* WMo₂ (P3̄m1, trigonal): r2SCAN elastic modulus c11 466 GPa, elastic modulus c12 192 GPa, elastic modulus c13 208 GPa, elastic modulus c33 451 GPa, elastic modulus c44 153 GPa, elastic modulus c14 24.0 GPa
* Hf₂FePdSb₂ (I4̄2d, tetragonal): r2SCAN elastic modulus c11 237 GPa, elastic modulus c12 101 GPa, elastic modulus c13 94.9 GPa, elastic modulus c33 249 GPa, elastic modulus c44 72.9 GPa, elastic modulus c66 69.7 GPa
* Y₂Al₂Ge₂C (I4/mmm, tetragonal): r2SCAN elastic modulus c11 181 GPa, elastic modulus c12 87.4 GPa, elastic modulus c13 36.1 GPa, elastic modulus c33 184 GPa, elastic modulus c44 59.5 GPa, elastic modulus c66 110 GPa
* Ti₂NbRh₃ (P4/mmm, tetragonal): r2SCAN elastic modulus c11 299 GPa, elastic modulus c12 137 GPa, elastic modulus c13 199 GPa, elastic modulus c33 275 GPa, elastic modulus c44 75.6 GPa, elastic modulus c66 49.0 GPa